First-principles data

Formula; Space group; Functional; Remark; Result
Mn3CrP6Te2O24; P1; r²SCAN+U; -; "unit cell volume (36 atoms) 464.0 Å³; volume per atom 12.89 Å³"
TlCrCl3; C2/c; r²SCAN+U; -; "unit cell volume 500.2 Å³; number of atoms in the cell 20"
Zr6N2O; P-31m; PBEsol; -; "unit cell volume 143.0 Å³; number of formula units Z 1; volume per atom 15.89 Å³"
Zn2OS; I-42d; PET-MAD-S 1.6 (machine-learned potential); -; unit cell volume (Z = 4) 243.1 Å³
Ca2AgAuAs2; P-6m2; PET-OMAD-S (machine-learned potential); -; "unit cell volume 130.2 Å³; number of atoms in the cell 6"
Ga2Al4P3As3; P3m1; PBEsol; -; "unit cell volume 258.3 Å³; number of atoms in the cell 12"
GaP; P-6m2; GFN1-xTB (tight binding); -; "unit cell volume 39.01 Å³; number of atoms in the cell 2"
Ga3Al2As3P2; Cm; PBE+D3(BJ); -; "unit cell volume 439.5 Å³; number of formula units Z 2"
CsAuTe; Pnma; r²SCAN; -; "unit cell volume 500.6 Å³; number of atoms in the cell 12"
Fe2CoNi; P4/mmm; MEAM (force field); doubtful: it relaxed to a cell whose proportions differ from the given one's by over 8%; "unit cell volume 139.5 Å³; number of formula units Z 3"
Y2HfZrN4; P2/m; r²SCAN; -; "unit cell volume (8 atoms) 104.1 Å³; volume per atom 13.01 Å³"
C8P4N12S8; P-1; r²SCAN+rVV10; -; "unit cell volume (32 atoms) 567.7 Å³; volume per atom 17.74 Å³"
LaCo2Ge2; I4/mmm; PET-OMat-S (machine-learned potential); -; "unit cell volume 173.0 Å³; number of formula units Z 2"
CsAuO; Cmcm; PBEsol; -; unit cell volume (Z = 4) 356.8 Å³
MgZnGeO4; P4122; r²SCAN; -; unit cell volume (Z = 4) 286.7 Å³
Sr2Pd3ZnAlGa3; Cm; PBEsol; -; unit cell volume (40 atoms) 784.8 Å³
ZrMoN; P4/nmm; LDA; -; "unit cell volume (Z = 2) 77.64 Å³; volume per atom 12.94 Å³"
NaLaW2O8; I-4; r²SCAN; -; "unit cell volume (Z = 2) 332.6 Å³; volume per atom 13.86 Å³"
BaAg2O2; I41/amd; HSE06+D3; -; "unit cell volume 354.8 Å³; number of atoms in the cell 20"
Hf2PtSe4Te2; Cm; r²SCAN+D3(BJ); -; "unit cell volume 461.9 Å³; number of formula units Z 2; volume per atom 25.66 Å³"
PbNi7C32O32; P1; r²SCAN+rVV10; -; unit cell volume (144 atoms) 2359 Å³
CuNOF4; P-1; r²SCAN+rVV10; -; "unit cell volume 171.1 Å³; number of formula units Z 2"
Ba2ZrTiO6; Fm-3m; PBEsol; -; "unit cell volume 540.0 Å³; number of formula units Z 4"
KNbF6; Fm-3m; PBE; -; "unit cell volume 787.5 Å³; number of formula units Z 4"
In3C2; P2/m; r²SCAN; -; unit cell volume (80 atoms) 1591 Å³
Fr2NaAlCl6; Fm-3m; HSE06; -; "unit cell volume 1146 Å³; number of atoms in the cell 40"
Cd2Nb2O7; Fd-3m; r²SCANh; -; "unit cell volume 1112 Å³; number of atoms in the cell 88; volume per atom 12.64 Å³"
CsRbH2Cl4; I422; vdW-DF3-opt2; -; "unit cell volume 437.1 Å³; number of formula units Z 2"
Ag13Ga2; P-1; r²SCAN; -; "unit cell volume 256.2 Å³; number of atoms in the cell 15; volume per atom 17.08 Å³"
Fe2Ni9Ge; P4/mmm; BEEF-vdW; -; unit cell volume (12 atoms) 136.8 Å³
Ni2Pd5Se4; P21212; r²SCAN; -; "unit cell volume 365.6 Å³; number of atoms in the cell 22"
Li5Pt2; P4/mbm; LDA; -; "unit cell volume 199.1 Å³; number of atoms in the cell 14"